Simulation summary

Task: estimate the DFT-r2SCAN result for BaNd2ZnO5 [#140].
Answer: DOS effective mass md* of the conduction band 0.84 m_e, conduction-band effective DOS at 300 K 1.9e+19 cm^-3, gap to the next-higher conduction band 0.96 eV, effective hole mass 1.5 m_e, valence band DOS mass 2.5 m_e and Nv at 300 K 1e+20 cm^-3

Task: estimate the r2SCAN+rVV10 result for RbPdVS4 [#140].
Answer: DOS effective mass md* of the conduction band 2.0 m_e, conduction-band effective DOS at 300 K 7.2e+19 cm^-3, gap to the next-higher conduction band 0.23 eV, effective hole mass 3.1 m_e, valence band DOS mass 3.9 m_e and Nv at 300 K 1.9e+20 cm^-3

Q: What does DFT-r2SCAN give for La2Nb3O8S2 [#58]?
A: The DOS effective mass md* of the conduction band is 1.9 m_e, the conduction-band effective DOS at 300 K is 6.4e+19 cm^-3, the gap to the next-higher conduction band is 0.00 eV, the effective hole mass is 11 m_e, the valence band DOS mass is 11 m_e and the Nv at 300 K is 9e+20 cm^-3.

Q: What does r2SCAN+rVV10 give for CsLiCl2 [#15]?
A: The DOS effective mass md* of the conduction band is 0.44 m_e, the conduction-band effective DOS at 300 K is 7.3e+18 cm^-3, the gap to the next-higher conduction band is 0.63 eV, the effective hole mass is 5.6 m_e, the valence band DOS mass is 9.3 m_e and the Nv at 300 K is 7.2e+20 cm^-3.

Task: estimate the DFT-r2SCAN result for YCuOS [#129].
Answer: DOS effective mass md* of the conduction band 0.39 m_e, conduction-band effective DOS at 300 K 6.1e+18 cm^-3, gap to the next-higher conduction band 0.48 eV, effective hole mass 1.3 m_e, valence band DOS mass 2.9 m_e and Nv at 300 K 1.2e+20 cm^-3

Task: estimate the DFT-r2SCAN result for α-lithium gallate [#166].
Answer: DOS effective mass md* of the conduction band 0.43 m_e, conduction-band effective DOS at 300 K 7.1e+18 cm^-3, gap to the next-higher conduction band 2.93 eV, effective hole mass 1.6 m_e, valence band DOS mass 11 m_e and Nv at 300 K 8.8e+20 cm^-3

Task: estimate the r2SCAN+rVV10 result for Na2LiHoCl6 [#146].
Answer: DOS effective mass md* of the conduction band 9.7 m_e, conduction-band effective DOS at 300 K 7.6e+20 cm^-3, gap to the next-higher conduction band 0.04 eV, effective hole mass 4.1 m_e, valence band DOS mass 4.6 m_e and Nv at 300 K 2.5e+20 cm^-3

Task: estimate the r2SCAN+rVV10 result for AgS2IO8 [#12].
Answer: DOS effective mass md* of the conduction band 3.7 m_e, conduction-band effective DOS at 300 K 1.8e+20 cm^-3, gap to the next-higher conduction band 0.53 eV, effective hole mass 3.7 m_e, valence band DOS mass 4.0 m_e and Nv at 300 K 2e+20 cm^-3

Task: estimate the DFT-r2SCAN result for Ba2Zn2B6O13 [P-1].
Answer: DOS effective mass md* of the conduction band 0.61 m_e, conduction-band effective DOS at 300 K 1.2e+19 cm^-3, gap to the next-higher conduction band 0.83 eV, effective hole mass 6.7 m_e, valence band DOS mass 5.2 m_e and Nv at 300 K 2.9e+20 cm^-3

Q: What does r2SCAN+rVV10 give for SrAgScTe3 [#11]?
A: The DOS effective mass md* of the conduction band is 0.70 m_e, the conduction-band effective DOS at 300 K is 1.5e+19 cm^-3, the gap to the next-higher conduction band is 0.23 eV, the effective hole mass is 0.42 m_e, the valence band DOS mass is 0.61 m_e and the Nv at 300 K is 1.2e+19 cm^-3.

Q: What does r2SCAN+rVV10 give for matlockite-type barium fluorobromide?
A: The DOS effective mass md* of the conduction band is 0.54 m_e, the conduction-band effective DOS at 300 K is 1e+19 cm^-3, the gap to the next-higher conduction band is 0.89 eV, the effective hole mass is 2.9 m_e, the valence band DOS mass is 5.4 m_e and the Nv at 300 K is 3.1e+20 cm^-3.

Q: What does DFT-r2SCAN give for K2CoPt2S4 [#12]?
A: The DOS effective mass md* of the conduction band is 7.0 m_e, the conduction-band effective DOS at 300 K is 4.7e+20 cm^-3, the spacing of the two lowest conduction bands in the spin channel of the CBM is 0.01 eV, the effective hole mass is 5.1 m_e, the valence band DOS mass is 6.5 m_e and the Nv at 300 K is 4.1e+20 cm^-3.

Q: What does DFT-r2SCAN give for Ag2Pd(SO4)2 [#2]?
A: The DOS effective mass md* of the conduction band is 10 m_e, the conduction-band effective DOS at 300 K is 8.1e+20 cm^-3, the gap to the next-higher conduction band is 2.04 eV, the effective hole mass is 4.4 m_e, the valence band DOS mass is 7.5 m_e and the Nv at 300 K is 5.1e+20 cm^-3.

Task: estimate the r2SCAN+U result for Rb2RaU2O7 [#139].
Answer: DOS effective mass md* of the conduction band 9.0 m_e, conduction-band effective DOS at 300 K 6.8e+20 cm^-3, spacing of the two lowest conduction bands in the spin channel of the CBM 0.00 eV, valence band DOS mass 38 m_e, Nv at 300 K 5.8e+21 cm^-3 and VB1–VB2 splitting in the spin channel of the VBM 0.00 eV

Q: What does DFT-r2SCAN give for SnGe2O6 [#15]?
A: The DOS effective mass md* of the conduction band is 0.35 m_e, the conduction-band effective DOS at 300 K is 5.1e+18 cm^-3, the gap to the next-higher conduction band is 2.98 eV, the effective hole mass is 3.7 m_e, the valence band DOS mass is 4.4 m_e and the Nv at 300 K is 2.4e+20 cm^-3.

Q: What does r2SCAN+rVV10 give for C16H12ClFO2S [#2]?
A: The DOS effective mass md* of the conduction band is 6.9 m_e, the conduction-band effective DOS at 300 K is 4.6e+20 cm^-3, the gap to the next-higher conduction band is 0.08 eV, the effective hole mass is 8.3 m_e, the valence band DOS mass is 6.1 m_e and the Nv at 300 K is 3.8e+20 cm^-3.

Task: estimate the r2SCAN+rVV10 result for C16H10ClCuN5O [P-1].
Answer: DOS effective mass md* of the conduction band 2.9 m_e, conduction-band effective DOS at 300 K 1.3e+20 cm^-3, spacing of the two lowest conduction bands in the spin channel of the CBM 0.08 eV, valence band DOS mass 15 m_e, Nv at 300 K 1.5e+21 cm^-3 and VB1–VB2 splitting in the spin channel of the VBM 0.16 eV

Q: What does DFT-r2SCAN give for Fr2KEuF6 [Fm-3m]?
A: The DOS effective mass md* of the conduction band is 18 m_e, the conduction-band effective DOS at 300 K is 2e+21 cm^-3, the spacing of the two lowest conduction bands in the spin channel of the CBM is 3.98 eV, the opposite-spin CB edge relative to the overall CB minimum is 3.73 eV, the valence band DOS mass is 34 m_e and the Nv at 300 K is 4.9e+21 cm^-3.

Q: What does r2SCAN+rVV10 give for PbI2 [P63mc]?
A: The DOS effective mass md* of the conduction band is 0.47 m_e, the conduction-band effective DOS at 300 K is 8.2e+18 cm^-3, the gap to the next-higher conduction band is 0.00 eV, the effective hole mass is 1.1 m_e, the valence band DOS mass is 1.1 m_e and the Nv at 300 K is 2.8e+19 cm^-3.

Q: What does r2SCAN+rVV10 give for Cs3TbBi2Te6 [#12]?
A: The DOS effective mass md* of the conduction band is 0.73 m_e, the conduction-band effective DOS at 300 K is 1.6e+19 cm^-3, the gap to the next-higher conduction band is 0.41 eV, the effective hole mass is 1.1 m_e, the valence band DOS mass is 3.7 m_e and the Nv at 300 K is 1.8e+20 cm^-3.

Q: What does r2SCAN+U give for MoP2O7 [#4]?
A: The DOS effective mass md* of the conduction band is 6.9 m_e, the conduction-band effective DOS at 300 K is 4.6e+20 cm^-3, the spacing of the two lowest conduction bands in the spin channel of the CBM is 0.00 eV, the opposite-spin CB edge relative to the overall CB minimum is 1.15 eV, the effective hole mass is 9.5 m_e and the valence band DOS mass is 10 m_e.

Task: estimate the DFT-r2SCAN result for Na3Cr2NpSe6 [C2/m].
Answer: DOS effective mass md* of the conduction band 2.2 m_e, conduction-band effective DOS at 300 K 8.4e+19 cm^-3, spacing of the two lowest conduction bands in the spin channel of the CBM 0.00 eV, opposite-spin CB edge relative to the overall CB minimum 0.83 eV, effective hole mass 3.0 m_e and valence band DOS mass 2.8 m_e

Q: What does r2SCAN+rVV10 give for CaPb3S4 [#65]?
A: The DOS effective mass md* of the conduction band is 0.26 m_e, the conduction-band effective DOS at 300 K is 3.3e+18 cm^-3, the gap to the next-higher conduction band is 0.23 eV, the effective hole mass is 0.16 m_e, the valence band DOS mass is 0.16 m_e and the Nv at 300 K is 1.6e+18 cm^-3.

Q: What does r2SCAN+U give for NiAl2O4 (nickel aluminate) [#91]?
A: The DOS effective mass md* of the conduction band is 8.3 m_e, the conduction-band effective DOS at 300 K is 6e+20 cm^-3, the spacing of the two lowest conduction bands in the spin channel of the CBM is 0.01 eV, the effective hole mass is 9.2 m_e, the valence band DOS mass is 11 m_e and the Nv at 300 K is 9.2e+20 cm^-3.